{"compound": "Zr2Ni2Zn", "space_group": "No. 71", "method": "r2SCAN", "small-sphere absorption in water over the 400–700 nm range [μm²/μm³]": 15, "small-sphere absorption in water over the 700–1350 nm range [μm²/μm³]": 4.8}
{"compound": "HfTiPd2Sn2", "space_group": "Pm", "method": "r2SCAN", "atomic volume [Å3/atom]": 20.4}
{"compound": "fcc Au(100)/monoclinic ZrO2(110) stack", "method": "r2SCAN+rVV10", "d_min (film–substrate) [angstrom]": 2.37, "interface dipole Δ [eV]": 0.943}
{"compound": "CaCu4P2", "space_group": "No. 136", "method": "r2SCAN", "nearest-neighbour Cu–P distance [angstrom]": 2.36, "nearest-neighbour Ca–P distance [angstrom]": 2.88}